First-principles data

1. Ag2O7V2 (P-1): r2SCANh calculated energy gap 1.44 eV
2. BBeHf (P-6m2): DFT-r2SCAN average Bader charge of Hf 1.66 e, average Bader charge of Be 1.23 e, average Bader charge of B -2.89 e
3. rhombohedral bismuth selenide (0001)/cubic germanium telluride (111): r2SCAN+rVV10 work of separation per unit area 0.42 J/m2, shortest interfacial contact distance 3.15 Å
4. B2CaO8Si2 (P-1), absolute temperature 600 K: DFT-r2SCAN frequency below which phonons contribute 50% of κL 145 1/cm, frequency below which phonons contribute 90% of κL 735 1/cm
5. K3O3SV (P2_1/m), N_S, in the growth regime where the defect forms most readily: r2SCAN with HSE06 band edges formation energy with the Fermi level at midgap 2.63 eV
6. CrO3W (P2_1/c): r2SCAN+U m*_DOS (electrons) 6.7 m_e, effective DOS Nc (T = 300 K) 4.3e+20 cm^-3, ΔE to next CB (same spin) 0.00 eV, hole effective mass 15 m_e, hole density-of-states effective mass 16 m_e, effective density of states at the valence band edge at 300 K 1.6e+21 cm^-3
7. Mg2Pd (Fd-3m), interstitial H: DFT-r2SCAN (remark: in a cell of 24 atoms) binding energy of a single interstitial H atom 0.09 eV, relaxation volume Ω_rel of an interstitial hydrogen atom 3.9 Å³
8. Na3Pr2TbTe6 (C2/m): r2SCAN+rVV10 average Bader charge of Na 0.86 e, average Bader charge of Pr 1.78 e, average Bader charge of Tb 1.79 e, average Bader charge of Te -1.32 e
9. Sr2SnS3 (C2/c), (001) surface, 11.9 Å film: optB88-vdW VBM depth below vacuum 3.92 eV
10. FeTi2Si2 (Immm), +1.5% shear strain between [001] and [010]: PET-OMat-S (machine-learned potential) strain energy 1.187 meV atom⁻¹, shear stress 1.786 GPa
11. C2TaZr2 (C2/c), (11-1)-oriented surface: DFT-r2SCAN work function φ 3.51 eV
12. BaIr3Sn2 (P6/mmm): DFT-r2SCAN average Bader charge of Ba 1.31 e, average Bader charge of Ir -0.88 e, average Bader charge of Sn 0.67 e